DFT results

Sr2Cu(OH)6 (space group P21/c)
functional: r²SCAN
rms displacement at 298 K (O, a): 0.113 Å
rms displacement at 298 K (O, b): 0.103 Å
rms displacement at 298 K (O, c): 0.102 Å
rms displacement at 298 K (H, a): 0.159 Å
rms displacement at 298 K (H, b): 0.156 Å
rms displacement at 298 K (H, c): 0.146 Å

lanthanum hafnium selenide (La2HfSe5) (space group Pnma, #62)
functional: r²SCAN
rms displacement at 298 K (Se, a): 0.099 Å
rms displacement at 298 K (Se, b): 0.086 Å
rms displacement at 298 K (Se, c): 0.088 Å

BaWO4-II
functional: r²SCAN
rms displacement at 298 K (O, a): 0.103 Å
rms displacement at 298 K (O, b): 0.099 Å
rms displacement at 298 K (O, c): 0.106 Å

Na2MgSiO4 (space group Pc)
functional: r²SCAN
rms displacement at 298 K (Na, a): 0.122 Å
rms displacement at 298 K (Na, b): 0.115 Å
rms displacement at 298 K (Na, c): 0.111 Å
rms displacement at 298 K (Mg, a): 0.085 Å
rms displacement at 298 K (Mg, b): 0.083 Å
rms displacement at 298 K (Mg, c): 0.083 Å

Al2CS (space group P-4m2, #115)
functional: r²SCAN
rms displacement at 298 K (Al, c): 0.071 Å
rms displacement at 298 K (Al, perpendicular to c): 0.070 Å
rms displacement at 298 K (C, c): 0.074 Å
rms displacement at 298 K (C, perpendicular to c): 0.069 Å
rms displacement at 298 K (S, c): 0.066 Å
rms displacement at 298 K (S, perpendicular to c): 0.072 Å

Na2Ge3P3 (space group C2/m, #12)
functional: r²SCAN
rms displacement at 298 K (Na, a): 0.198 Å
rms displacement at 298 K (Na, b): 0.153 Å
rms displacement at 298 K (Na, c): 0.167 Å
rms displacement at 298 K (Ge, a): 0.107 Å
rms displacement at 298 K (Ge, b): 0.094 Å
rms displacement at 298 K (Ge, c): 0.113 Å

scandium hafnium nitride (Sc3Hf5N8) (space group R-3m, #166)
functional: r²SCAN
rms displacement at 298 K (Sc, c): 0.056 Å
rms displacement at 298 K (Sc, perpendicular to c): 0.056 Å
rms displacement at 298 K (Hf, c): 0.051 Å
rms displacement at 298 K (Hf, perpendicular to c): 0.051 Å
rms displacement at 298 K (N, c): 0.060 Å
rms displacement at 298 K (N, perpendicular to c): 0.060 Å

SrGe2P2 (space group R-3m)
functional: r²SCAN+rVV10
rms displacement at 298 K (Sr, c): 0.101 Å
rms displacement at 298 K (Sr, perpendicular to c): 0.085 Å
rms displacement at 298 K (Ge, c): 0.094 Å
rms displacement at 298 K (Ge, perpendicular to c): 0.096 Å
rms displacement at 298 K (P, c): 0.093 Å
rms displacement at 298 K (P, perpendicular to c): 0.083 Å